Simulation summary

- film of P6_3/mmc CuScO2(10-10) on Fdd2 PtF4(110): r2SCAN+rVV10 W_sep 1.31 J/m^2, smallest cross-interface atomic separation 2.01 Å, interface dipole Δ -3.04 eV
- film of I-42d CdSnP2(100) on Fm-3m RbI(100): r2SCAN+rVV10 W_sep 0.21 J/m^2, smallest cross-interface atomic separation 2.90 Å, interface dipole Δ 1.01 eV